Computed values

Compound	Space group	Functional	Result
AlGaPb2S5	Cmc21	DFT (r2SCAN)	mean Bader charge (Pb) 1.10 e; mean Bader charge (Ga) 1.30 e; mean Bader charge (Al) 2.33 e; mean Bader charge (S) -1.17 e
MgPd2In	Fm-3m	DFT (r2SCAN)	mean Bader charge (Mg) 1.61 e; mean Bader charge (Pd) -1.02 e; mean Bader charge (In) 0.43 e
Mg3Te2O6Br2	C2/m	r2SCAN+rVV10	mean Bader charge (Mg) 1.76 e; mean Bader charge (Te) 2.32 e; mean Bader charge (Br) -0.80 e; mean Bader charge (O) -1.39 e
CuNiBaGe	R3m	DFT (r2SCAN)	mean Bader charge (Ba) 1.19 e; mean Bader charge (Ni) -0.35 e; mean Bader charge (Cu) -0.26 e; mean Bader charge (Ge) -0.58 e
MgRb2GeTe4	I-42m	r2SCAN+rVV10	mean Bader charge (Rb) 0.78 e; mean Bader charge (Mg) 1.60 e; mean Bader charge (Ge) 0.46 e; mean Bader charge (Te) -0.90 e
Cr2VC2	Cmcm	DFT (r2SCAN)	mean Bader charge (V) 1.40 e; mean Bader charge (Cr) 0.98 e; mean Bader charge (C) -1.68 e
AuLa4GeO	Cmcm	DFT (r2SCAN)	mean Bader charge (La) 1.39 e; mean Bader charge (Au) -2.12 e; mean Bader charge (Ge) -2.01 e; mean Bader charge (O) -1.45 e
C14H6N2O4	P-1	r2SCAN+rVV10	mean Bader charge (C) 0.42 e; mean Bader charge (H) 0.26 e; mean Bader charge (O) -1.21 e; mean Bader charge (N) -1.34 e
Nb2WSe2S4	Cm	r2SCAN+rVV10	mean Bader charge (Nb) 1.73 e; mean Bader charge (W) 1.19 e; mean Bader charge (Se) -0.56 e; mean Bader charge (S) -0.88 e
C26H16N6	P-1	r2SCAN+rVV10	mean Bader charge (C) 0.23 e; mean Bader charge (H) 0.09 e; mean Bader charge (N) -1.26 e
AuCo2Ti3	P4/mmm	DFT (r2SCAN)	mean Bader charge (Ti) 1.29 e; mean Bader charge (Co) -1.32 e; mean Bader charge (Au) -1.22 e
Li2AuCd2	C2/m	DFT (r2SCAN)	mean Bader charge (Li) 0.86 e; mean Bader charge (Au) -1.28 e; mean Bader charge (Cd) -0.22 e
SnNi3	Pmmn	DFT (r2SCAN)	mean Bader charge (Ni) -0.18 e; mean Bader charge (Sn) 0.53 e
HfCuCsTe2Se	P21/m	r2SCAN+rVV10	mean Bader charge (Cs) 0.77 e; mean Bader charge (Cu) 0.18 e; mean Bader charge (Hf) 1.96 e; mean Bader charge (Te) -0.87 e; mean Bader charge (Se) -1.17 e
V4Y3SrO16	P-4m2	DFT (r2SCAN)	mean Bader charge (Sr) 1.65 e; mean Bader charge (Y) 2.32 e; mean Bader charge (V) 2.26 e; mean Bader charge (O) -1.10 e
Ga2Ca5	Ibam	DFT (r2SCAN)	mean Bader charge (Ca) 1.20 e; mean Bader charge (Ga) -3.00 e
SnFr2As2S6	P-3m1	r2SCAN+rVV10	mean Bader charge (Fr) 0.83 e; mean Bader charge (Sn) 1.67 e; mean Bader charge (As) 0.83 e; mean Bader charge (S) -0.83 e
C11H16N4O	P-1	r2SCAN+rVV10	mean Bader charge (C) 0.27 e; mean Bader charge (H) 0.09 e; mean Bader charge (O) -1.17 e; mean Bader charge (N) -0.81 e
C14 Laves phase Ni2U	-	DFT (r2SCAN)	mean Bader charge (U) 0.96 e; mean Bader charge (Ni) -0.48 e
Sn4Pd2Co	R-3m	DFT (r2SCAN)	mean Bader charge (Co) -0.20 e; mean Bader charge (Pd) -0.76 e; mean Bader charge (Sn) 0.43 e
RbBBr4	Cmcm	r2SCAN+rVV10	mean Bader charge (Rb) 0.87 e; mean Bader charge (B) 1.51 e; mean Bader charge (Br) -0.59 e
Ni4BaP2	R-3m	DFT (r2SCAN)	mean Bader charge (Ba) 1.18 e; mean Bader charge (Ni) 0.06 e; mean Bader charge (P) -0.71 e
PdCa2As2	C2/m	DFT (r2SCAN)	mean Bader charge (Ca) 1.42 e; mean Bader charge (Pd) -0.74 e; mean Bader charge (As) -1.05 e
Sn4Cu4Tm3	C2/m	DFT (r2SCAN)	mean Bader charge (Tm) 1.56 e; mean Bader charge (Cu) -0.38 e; mean Bader charge (Sn) -0.78 e
C8H4FNO2	P21/c	r2SCAN+rVV10	mean Bader charge (C) 0.44 e; mean Bader charge (H) 0.23 e; mean Bader charge (O) -1.18 e; mean Bader charge (N) -1.35 e; mean Bader charge (F) -0.68 e
AgBi2F12	P-1	r2SCAN+rVV10	mean Bader charge (Ag) 1.38 e; mean Bader charge (Bi) 2.99 e; mean Bader charge (F) -0.61 e
NbVSb4	Cm	DFT (r2SCAN)	mean Bader charge (Nb) 0.91 e; mean Bader charge (V) 0.90 e; mean Bader charge (Sb) -0.45 e
C5H11NNiO7S	P21	r2SCAN+rVV10	mean Bader charge (N) -1.10 e; mean Bader charge (H) 0.42 e; mean Bader charge (Ni) 1.34 e; mean Bader charge (C) 0.78 e; mean Bader charge (O) -1.26 e; mean Bader charge (S) 0.02 e
LiSrN	P42/mmc	DFT (r2SCAN)	mean Bader charge (Li) 0.84 e; mean Bader charge (Sr) 1.36 e; mean Bader charge (N) -2.20 e
AgSnSe	P21/c	r2SCAN+rVV10	mean Bader charge (Ag) 0.05 e; mean Bader charge (Sn) 0.68 e; mean Bader charge (Se) -0.73 e
grandidierite MgAl3SiO9B	-	DFT (r2SCAN)	mean Bader charge (Mg) 1.77 e; mean Bader charge (Al) 2.59 e; mean Bader charge (Si) 3.33 e; mean Bader charge (B) 2.43 e; mean Bader charge (O) -1.70 e
Mn2Te3	P21/m	DFT (r2SCAN)	mean Bader charge (Mn) 0.95 e; mean Bader charge (Te) -0.63 e